[DFT (r2SCAN)] orthorhombic PVO4 (Cmcm) (remark: other calculations of this phase find no net moment): total magnetic moment = 2.00 μB/formula unit